We ran HSE06 hybrid DFT on CsTlY2Se4 (space group P-6m2) and found that its unit-cell volume is 246.0 Å³ and its number of formula units Z is 1. We ran PET-MAD-S 1.6+D3(BJ) (machine-learned potential) on zinc-blende GaSb and found that its unit-cell volume is 227.3 Å³ and its number of atoms in the cell is 8. We ran PET-OMat-S (machine-learned potential) on B2 AuMg (space group Pm-3m) and found that its unit cell volume (Z = 1) is 36.09 Å³. We ran PET-MAD-S 1.6 (machine-learned potential) on Cd2BeSSe2 (space group P3m1) and found that its cell volume (6 atoms) is 115.3 Å³. We ran DFT (PBEsol) on Zn3Pb2S2Te3 (space group R3m) and found that its unit cell volume (hexagonal axes) is 897.8 Å³ and its number of atoms in the cell is 30. We ran r2SCAN meta-GGA on LuPt (space group Pnma) and found that its cell volume is 165.6 Å³ and its number of formula units Z is 4. When Ga2Sc3In2N7 (space group I4mm) is calculated with r2SCAN meta-GGA, the cell volume V is 317.9 Å³, the number of formula units Z is 2 and the volume per atom is 11.35 Å³. We ran DFT-LDA on YScGa2N4 (space group C2/m) and found that its volume of the unit cell is 175.8 Å³ and its number of atoms in the cell is 16. When Mo3KTe3 (space group P63/m) is calculated with r2SCAN meta-GGA, the conventional cell volume is 383.3 Å³ and the number of formula units Z is 2. We ran DFT (PBEsol) on AuNa2F (space group R-3m) and found that its cell volume (hexagonal axes) is 190.7 Å³, its number of formula units Z is 3 and its volume per atom is 15.89 Å³. We ran r²SCAN+U on V3NaO7 (space group Pnma) and found that its volume of the unit cell (Z = 4) is 551.8 Å³. We ran PET-OMAD-S (machine-learned potential) on SnGe (space group Fmmm) and found that its volume of the conventional unit cell (16 atoms) is 364.7 Å³. We ran DFT-LDA on FePt (space group Pm-3m) (remark: not the ground state) and found that its cell volume is 26.47 Å³, its number of formula units Z is 1 and its volume per atom is 13.23 Å³. We ran DFT (PBEsol) on SnBaO2S (space group P4/mmm) and found that its volume of the conventional unit cell is 89.11 Å³ and its number of formula units Z is 1. When schafarzikite-type ZnSb2O4 is calculated with r2SCAN meta-GGA, the volume of the conventional unit cell is 436.2 Å³ and the number of formula units Z is 4. When HfGeSi4N8 (space group I-4) is calculated with DFT (PBE), the conventional cell volume is 306.2 Å³ and the number of formula units Z is 2. When SnZrHfTe6 (space group P3m1) is calculated with rev-vdW-DF2, the cell volume is 288.0 Å³, the number of atoms in the cell is 9 and the volume per atom is 32.00 Å³. When 15R-SiC is calculated with DFT-LDA, the conventional cell volume (hexagonal axes, Z = 15) is 306.5 Å³ and the volume per atom is 10.22 Å³. When CdClF (space group P4/nmm) is calculated with r²SCAN+D4, the unit cell volume is 100.3 Å³ and the number of atoms in the cell is 6. When TaAlBa2O6 (space group Fm-3m) is calculated with DFT (PBEsol), the volume of the conventional unit cell is 500.3 Å³ and the number of formula units Z is 4. When Ba2BiTaO6 (space group C2/m) is calculated with DFT (PBEsol), the conventional cell volume (Z = 2) is 310.7 Å³. We ran HSE06 hybrid DFT on B20 AlPt (space group P213) and found that its volume of the unit cell (Z = 4) is 115.6 Å³. When RhCoBaGe2 (space group I-4m2) is calculated with r2SCAN meta-GGA, the unit-cell volume is 205.8 Å³ and the number of atoms in the cell is 10. We ran r2SCAN meta-GGA on AlAg15Mg4 (space group P4/mmm) and found that its unit cell volume (Z = 1) is 346.2 Å³. When TcVF6 (space group C2/m) is calculated with r²SCAN+U, the volume of the unit cell (16 atoms) is 230.2 Å³. When ZrCs2F6 (space group Fm-3m) is calculated with r²SCAN+rVV10, the cell volume V (36 atoms) is 749.2 Å³ and the volume per atom is 20.81 Å³. When ScBiSe (space group Pnma) is calculated with r2SCAN meta-GGA, the unit cell volume (12 atoms) is 313.8 Å³ and the volume per atom is 26.15 Å³. When CuAl2 (space group I4/mmm) is calculated with r2SCAN meta-GGA, the cell volume (Z = 2) is 85.04 Å³ and the volume per atom is 14.17 Å³. When MnLaBaF7 (space group P21/c) is calculated with r²SCAN+U, the unit cell volume (Z = 4) is 593.6 Å³. We ran DFT (PBE) on Sc4GaN5 (space group R-3m) and found that its cell volume (hexagonal axes) is 333.8 Å³, its number of formula units Z is 3 and its volume per atom is 11.13 Å³. When KAs2 (space group Fd-3m) is calculated with MACE-MPA-0 (machine-learned potential), the unit cell volume is 581.3 Å³ and the number of formula units Z is 8. When monoclinic AlNbO4 (space group C2/m) is calculated with LAK, the volume of the unit cell is 285.8 Å³, the number of atoms in the cell is 24 and the volume per atom is 11.91 Å³.